According to r2SCAN, SrGdFe4C4 [P4/mmm] has a total magnetic moment per atom of 0.68 μB per atom.
At the r2SCAN level, Hf2TiAs3 [P-3m1, #164] shows a total magnetic moment per atom of 0.00 μB per atom.
According to r2SCAN-L, CrCoPt6 [P4mm, #99] has a total magnetic moment per atom of 0.00 μB per atom.
At the r2SCAN+U level, SrAcMo2O8 [I-4m2, #119] shows a total magnetic moment per atom of 0.00 μB per atom.
According to HSE06, La2Te2S [Cmc21] has a total magnetic moment per atom of 0.00 μB per atom.
At the r2SCAN level, AgKMnTe2 [I-4m2] shows a total magnetic moment per atom of 0.00 μB per atom.
According to r2SCANh, BiZn2VO6 [P-1] has a total magnetic moment per atom of 0.00 μB per atom.
According to r2SCAN, FeCo3Ge [Cmcm] has a total magnetic moment per atom of 1.51 μB per atom.
At the r2SCAN level, Na2Yb(CO3)2F [C2/c, #15] shows a total magnetic moment per atom of 0.08 μB per atom.
According to r2SCAN+rVV10, Rb2CoTe2 [Ibam, #72] has a total magnetic moment per atom of 0.00 μB per atom.
In the lab, Ni2MnGa (Fm-3m) shows a saturation moment per atom of 1 μB (bulk samples). According to vdW-DF3-opt2, Ni2MnGa [Fm-3m] has a total magnetic moment per atom of 1.01 μB per atom.
At the r2SCAN+rVV10 level, Cs3TaO3(O2) [Pnma] shows a total magnetic moment per atom of 0.00 μB per atom.
At the r2SCAN level, CrCoB3 [Cmcm] shows a total magnetic moment per atom of 0.00 μB per atom.
At the r2SCAN level, ZnNiCr4S8 [F-43m, #216] shows a total magnetic moment per atom of 0.71 μB per atom.
At the r2SCAN+rVV10 level, Cs2CaPaSe4 [P2/m, #10] shows a total magnetic moment per atom of 0.00 μB per atom.
At the r2SCAN level, EuBiW2O9 [Pnma, #62] shows a total magnetic moment per atom of 0.46 μB per atom.
At the r2SCAN+rVV10 level, BaVP [P4/nmm, #129] shows a total magnetic moment per atom of 0.00 μB per atom.
According to r2SCAN+rVV10, Sc2S5 [C2, #5] has a total magnetic moment per atom of 0.00 μB per atom.
According to r2SCAN, NaLaAl4Si4 [P4/mmm] has a total magnetic moment per atom of 0.00 μB per atom.
According to r2SCANh, Ti2ON2 [P1, #1] has a total magnetic moment per atom of 0.00 μB per atom.
At the r2SCAN level, TaNiIrAl [I-4m2, #119] shows a total magnetic moment per atom of 0.25 μB per atom.
According to r2SCAN, Yb4Bi3O12 [P1, #1] has a total magnetic moment per atom of 0.00 μB per atom.
According to r2SCAN+U, perovskite CaTiO3 [Pnma, #62] has a total magnetic moment per atom of 0.00 μB per atom.
At the r2SCAN level, NaLi3MnH6 [R-3m, #166] shows a total magnetic moment per atom of 0.00 μB per atom.
According to r2SCAN, RhPt2 [I4/mmm, #139] has a total magnetic moment per atom of 0.67 μB per atom.
At the LDA level, HfTiFe4 [P-3m1] shows a total magnetic moment per atom of 0.89 μB per atom.
At the r2SCAN level, TiTa2V2C3 [R-3m, #166] shows a total magnetic moment per atom of 0.00 μB per atom.
At the r2SCAN level, K2Cu(CO3)2 [Fdd2, #43] shows a total magnetic moment per atom of 0.09 μB per atom.
According to PBEsol, DyRu2Pb2 [I4/mmm, #139] has a total magnetic moment per atom of 0.93 μB per atom.
At the r2SCAN level, ScNb3Mn4Be4 [Pmm2, #25] shows a total magnetic moment per atom of 0.00 μB per atom.
At the r2SCAN level, Ag6MgF12 [R-3] shows a total magnetic moment per atom of 0.21 μB per atom.
According to r2SCANh, pyrophanite (MnTiO3) [R-3] has a total magnetic moment per atom of 0.00 μB per atom.